DFT results

PbRh3O6 (space group Cmmm); r²SCAN; magnetic moment per atom 0.0 μB per atom
Ni₂Ge₃O₈(001) surface (space group C2/m), outermost layer a half layer of Ge, subsurface O; r2SCAN+U; sphere-integrated magnetic moment of the topmost nickel atoms 1.67 μB